Calculated properties

Task: estimate the r2SCAN with spin–orbit coupling result for La2OCl3 (C2/m).
Answer: spin-splitting energy ΔE (VB) 0.00 meV, linear-in-k valence-band spin-splitting parameter 0.00 eV Å, SOC-induced conduction-band spin splitting 0.00 meV and spin-splitting parameter α of the conduction band 0.00 eV Å

Q: What does HSE06 give for CdHg3Te2Se2 (C2, #5)?
A: The theoretical VBM–CBM gap is 0.2 eV.

Task: estimate the r2SCAN result for La3IrIn3Si2 (P-62m).
Answer: elastic stiffness constant C11 132 GPa, elastic stiffness constant C12 44.6 GPa, elastic stiffness constant C13 57.1 GPa, elastic stiffness constant C33 152 GPa and elastic stiffness constant C44 66.7 GPa

Q: What does r2SCAN give for ScSi2O6 (P3, #143) (remark: the magnetic order is undecided)?
A: The maximum local moment m_max is 0.57 Bohr magnetons, the μ_0M_s is 0.05 T and the energy change from FM to the most stable non-FM ordering is 0.0 meV per magnetic atom.

Q: What does r2SCAN give for Tl2Cd2TeO6 (C2/m, #12)?
A: The average volume of thallium atoms by Bader partitioning is 27.3 Å³, the average volume of cadmium atoms by Bader partitioning is 14.9 Å³, the average volume of tellurium atoms by Bader partitioning is 8.8 Å³ and the average volume of oxygen atoms by Bader partitioning is 14.2 Å³.

Q: What does r2SCAN with HSE06 band edges give for antisite O on the P sublattice in Ba3(BO3)P (P63/mmc, #194)?
A: The trap level Et − Ev (1+/0) is 1.34 eV, the donor ionization energy (1+/0) is 0.93 eV and the acceptor ionization energy (0/1−) is 2.00 eV.

Task: estimate the r2SCAN+U result for SrMg14FeO16 (Pmmm, #47).
Answer: magnetic moment 0.0 μB per atom

Task: estimate the r2SCAN result for BaCu2Ge2 (I4/mmm).
Answer: 5p orbital population per Ba atom (occupied states) 6.0, barycentre of the filled part of the Ba 5p band referenced to the Fermi energy -13.07 eV, 3d orbital population per Cu atom (occupied states) 9.7, barycentre of the filled part of the Cu 3d band referenced to the Fermi energy -3.10 eV, 4s orbital population per Ge atom (occupied states) 1.6 and barycentre of the filled part of the Ge 4s band referenced to the Fermi energy -8.33 eV

Q: What does r2SCAN+rVV10 give for the NiAuAl(110) surface (P4/nmm, #129) (spin-unpolarized)?
A: The surface energy per unit area is 1.5 J/m².

Task: estimate the r2SCAN result for WSb2O6 (P21) (at 600 K).
Answer: frequency at which the normalised accumulated lattice thermal conductivity for 100 nm crystallites reaches 50% 58 cm^-1 and frequency at which the normalised accumulated lattice thermal conductivity for 100 nm crystallites reaches 90% 454 cm^-1

Q: What does r2SCAN give for the indium–iridium anti-site defect pair in Y4IrIn (F-43m, #216) (charge: 0)?
A: The antisite pair formation energy (nearby sites) is 1.41 eV.

Q: What does HSE06 give for LaAcIn2Se4 (P2/m, #10)?
A: The theoretical minimum direct band gap is 1.83 eV, the bandgap calculated with spin–orbit coupling (SOC) is 1.50 eV and the theoretical SOC-corrected minimum direct gap is 1.81 eV.